r2SCAN+rVV10 gives MgNiGe3As4 in P1 a magnetic moment of 0.00 μB/formula unit.